First-principles data

formula & symmetry & system & theory & magnetic moment per atom [Bohr magnetons per atom] & experimental value \\
\hline
CoCu & R-3m, #166 & at 10 GPa & DFT-LDA & 0.77 & - \\
Zr4Co & I4/m, #87 & - & DFT (r2SCAN) & 0.27 & - \\
MnPtCuAl & F-43m, #216 & spins up-up-down-down & DFT-LDA & 0.00 & - \\
Zr4RhSi & Cmmm, #65 & - & DFT (r2SCAN) & 0.00 & - \\
KMnNpO6 & P312, #149 & - & r2SCAN+U & 0.33 & - \\
brownmillerite Sr2In2O5 & Ima2, #46 & - & DFT (r2SCAN) & 0.00 & - \\
KFeIrO6 & C2 & - & r2SCAN+U & 0.00 & - \\
rhombohedral BiFeO3 & R3c & +6.75% shear strain between [1-100] and [0001] & DFT (r2SCAN) & 0.00 & BiFeO3 (perovskite): saturation moment per atom = 0.01 μB (in a saturating field, 5 K, weak ferromagnetism of canted antiferromagnet, epitaxial film, SQUID magnetometry) \\
TaOF2 & P4/mmm, #123 & - & r2SCAN+rVV10 & 0.00 & - \\
Ti4Be2ZnB4 & Cmmm, #65 & - & DFT (PBEsol) & 0.00 & - \\
C10H20Cl2CuN4O10 & P-1, #2 & - & r2SCAN+rVV10 & 0.02 & - \\
Ni2Cu3Au2 & C2/m, #12 & - & DFT (r2SCAN) & 0.00 & - \\